formula  symmetry  case  functional  remark  ħω_p of the lowest plasmon (most conductive polarisation or polarisation average) [eV]
ThMg  Pm3̄m  -  r²SCAN, for the best-conducting or the mean polarisation  above a zero of ε1 at 0.57 eV that is too damped to count  12.57
Cu11Zn3GeS15  Cm  -  r²SCAN, for the best-conducting or the mean polarisation  -  2.06
YS2  P4/nmm  -  r²SCAN, for the best-conducting or the mean polarisation  -  2.55
W₂NiP₃  C2/m  -  r²SCAN, for the best-conducting or the mean polarisation  above a zero of ε1 at 1.66 eV that is too damped to count  23.14
Sr₅Hg₂  C2/c  -  r²SCAN, for the best-conducting or the mean polarisation  -  4.11
IrWO6  P21/c  -  r²SCAN, for the best-conducting or the mean polarisation  above a zero of ε1 at 0.46 eV that is too damped to count  1.56
perovskite CaNbO₃  -  wavelength: 633, thickness: 10  r²SCAN, for the best-conducting or the mean polarisation  -  2.11